DFT results

Compound; Space group; Functional; Unit cell volume (64 atoms) [Å³]
Cs2Rb2Na8As3P; Fmm2; PBEsol; 2026